Computed values

r2SCAN+rVV10 run on ZrNCl monolayer contacted by NiTe2 finished: unrelaxed work of separation = 0.227 J/m², spacing = 3.52 Å, work function of the contact = 4.62 eV, change of vacuum level on adding the sheet = 0.159 eV
r2SCAN+rVV10 run on α-In2Se3 monolayer (octahedral In down) contacted by CoSi2(111) (remark: the sheet didn't stay whole) finished: unrelaxed work of separation = 1.265 J/m², spacing = 2.101 Å, work function of the contact = 5.223 eV, change of vacuum level on adding the sheet = -1.203 eV
r2SCAN+rVV10 run on ZrNCl monolayer contacted by Ti(10-11) (remark: the sheet didn't stay whole) finished: unrelaxed work of separation = 1.48 J/m², spacing = 2.20 Å, work function of the contact = 4.22 eV, change of vacuum level on adding the sheet = 0.157 eV
r2SCAN+rVV10 run on MoS2 monolayer contacted by NbN(100) finished: unrelaxed work of separation = 1.26 J/m², spacing = 2.76 Å, work function of the contact = 3.22 eV, change of vacuum level on adding the sheet = 1.26 eV
r2SCAN+rVV10 run on SnS monolayer contacted by Ta2Se finished: unrelaxed work of separation = 0.348 J/m², spacing = 3.23 Å, work function of the contact = 3.78 eV, change of vacuum level on adding the sheet = 0.104 eV
r2SCAN+rVV10 run on GaSe monolayer contacted by ZrTe2 finished: unrelaxed work of separation = 0.222 J/m², spacing = 3.638 Å, work function of the contact = 5.011 eV, change of vacuum level on adding the sheet = -0.096 eV
r2SCAN+rVV10 run on monolayer GeS on PtTe2 finished: unrelaxed work of separation = 0.333 J/m², spacing = 3.20 Å, work function of the contact = 4.39 eV, change of vacuum level on adding the sheet = -0.0213 eV
r2SCAN+rVV10 run on WS2 monolayer contacted by Sn(101) finished: unrelaxed work of separation = 0.370 J/m², spacing = 3.236 Å, work function of the contact = 4.118 eV, change of vacuum level on adding the sheet = 0.232 eV
r2SCAN+rVV10 run on monolayer InSe on MoSi2(110) finished: unrelaxed work of separation = 0.758 J/m², spacing = 2.691 Å, work function of the contact = 4.141 eV, change of vacuum level on adding the sheet = 0.232 eV
r2SCAN+rVV10 run on antimonene monolayer contacted by Sc(0001) (remark: the sheet didn't stay whole) finished: unrelaxed work of separation = 3.23 J/m², spacing = 2.26 Å, work function of the contact = 3.50 eV, change of vacuum level on adding the sheet = 0.792 eV
r2SCAN+rVV10 run on WS2 monolayer contacted by Ta(111) finished: unrelaxed work of separation = 1.719 J/m², spacing = 1.967 Å, work function of the contact = 3.893 eV, change of vacuum level on adding the sheet = 0.524 eV
r2SCAN+rVV10 run on Sb2Te3 monolayer contacted by 1T-TaSe2 finished: unrelaxed work of separation = 0.293 J/m², spacing = 3.38 Å, work function of the contact = 4.85 eV
r2SCAN+rVV10 run on GeS monolayer contacted by TaC(100) finished: unrelaxed work of separation = 0.899 J/m², spacing = 2.804 Å, work function of the contact = 3.608 eV, change of vacuum level on adding the sheet = 0.185 eV
r2SCAN+rVV10 run on monolayer MoTe2 on Sc(10-10) finished: unrelaxed work of separation = 1.645 J/m², spacing = 2.191 Å, work function of the contact = 3.701 eV, change of vacuum level on adding the sheet = 0.632 eV
r2SCAN+rVV10 run on MoTe2 monolayer contacted by TaS2 finished: unrelaxed work of separation = 0.350 J/m², spacing = 3.456 Å, work function of the contact = 6.090 eV, change of vacuum level on adding the sheet = -0.982 eV
r2SCAN+rVV10 run on WS2 monolayer contacted by Bi(01-12) finished: unrelaxed work of separation = 0.339 J/m², work function of the contact = 4.201 eV, change of vacuum level on adding the sheet = 0.173 eV
r2SCAN+rVV10 run on h-BN monolayer contacted by Zn(0001) finished: unrelaxed work of separation = 0.324 J/m², spacing = 3.518 Å, work function of the contact = 4.225 eV, change of vacuum level on adding the sheet = -0.425 eV
r2SCAN+rVV10 run on monolayer WSSe (S side down) on Ag(110) finished: unrelaxed work of separation = 0.731 J/m², spacing = 2.522 Å, work function of the contact = 4.122 eV
r2SCAN+rVV10 run on PtSe2 monolayer contacted by Au(110) finished: unrelaxed work of separation = 0.937 J/m², spacing = 2.404 Å, work function of the contact = 5.037 eV, change of vacuum level on adding the sheet = -0.194 eV
r2SCAN+rVV10 run on monolayer WSe2 on Pt3Sn(111) finished: unrelaxed work of separation = 0.782 J/m², spacing = 2.77 Å, work function of the contact = 5.25 eV, change of vacuum level on adding the sheet = -0.787 eV
r2SCAN+rVV10 run on BiOI monolayer contacted by Au(111) finished: unrelaxed work of separation = 0.434 J/m², spacing = 3.16 Å, work function of the contact = 5.27 eV, change of vacuum level on adding the sheet = -0.750 eV
r2SCAN+rVV10 run on PdS2 monolayer contacted by Cu(111) (remark: the sheet didn't stay whole) finished: unrelaxed work of separation = 1.67 J/m², spacing = 2.06 Å, work function of the contact = 4.94 eV, change of vacuum level on adding the sheet = 0.217 eV
r2SCAN+rVV10 run on monolayer MoS2 on Au(110) finished: unrelaxed work of separation = 0.773 J/m², spacing = 2.466 Å, work function of the contact = 5.032 eV, change of vacuum level on adding the sheet = -0.319 eV
r2SCAN+rVV10 run on monolayer GaS on ZrC(100) finished: unrelaxed work of separation = 0.396 J/m², spacing = 3.18 Å, work function of the contact = 4.05 eV, change of vacuum level on adding the sheet = -0.0605 eV
r2SCAN+rVV10 run on SnO monolayer contacted by Al(100) finished: unrelaxed work of separation = 0.511 J/m², spacing = 2.605 Å, work function of the contact = 4.392 eV, change of vacuum level on adding the sheet = -0.537 eV